| crystal | method | specific interface energy γ_i [J m-2] |
|---|---|---|
| VNi3/Si (001) | r2SCAN | 0.44 |
| SrVO3/SiGe (001) | r2SCAN | -1.28 |
| TaPd2 on diamond(110) | r2SCAN | 4.19 |
| WN/ZnS (001) | r2SCAN | -0.60 |
| Nb5Si3/Si (001), with segregated S | r2SCAN | 1.27 |
| NbS on GaN(000-1) | r2SCAN | 0.88 |
| CrB/c-BN (110) | r2SCAN | 4.99 |
| Nb3Pt/3C-SiC (110) | r2SCAN | 1.90 |
| InP3/Ge (001) | r2SCAN | 0.84 |
| LaSn3/Ga2AsSb (110) | r2SCAN | 0.14 |
| LaSi2/InAlP2 (110) | r2SCAN | 0.0597 |
| TiSi on Si(001), with segregated H | r2SCAN | 1.52 |
| CoSi2/Si (111), with segregated F | r2SCAN | -0.38 |
| TiSi2/Ga2AsSb (110) | r2SCAN | 1.36 |
| Pt2Si/AlGaN2 (0001) | r2SCAN | 1.63 |
| Ta2Si on Si(111), with segregated Ti | r2SCAN | 0.98 |
| LaIr5/BAs (001) | r2SCAN | -0.29 |
| TiSi on AlN(000-1) | r2SCAN | 2.91 |
| PtGe/InAlP2 (001) | r2SCAN | 0.63 |
| Mo2N/Ge (001) | r2SCAN | 1.03 |
| MgLa/AlN (0001) | r2SCAN | 1.30 |
| Au3Cu/4H-SiC (0001) | r2SCAN | 1.27 |
| Be5Au/Ge (001) | r2SCAN | 1.07 |
| Ni2Ga3 on β-Ga2O3(100) | r2SCAN | 1.70 |
| CoSi2/InGaAs2 (110) | r2SCAN | 1.49 |
| CaAu5/GaN (000-1) | r2SCAN | 0.63 |
| CaSi/SiGe (110) | r2SCAN | 0.552 |
| HfRh3/6H-SiC (0001) | r2SCAN | 0.84 |
| Ti3SiC2/c-BN (001) | r2SCAN | 0.59 |
| NiGe/β-Ga2O3 (100) | r2SCAN | 1.96 |
| Nb5Sb4/Si (110) | r2SCAN | 0.73 |
| HfSi2/CdZnTe2 (001) | r2SCAN | 0.63 |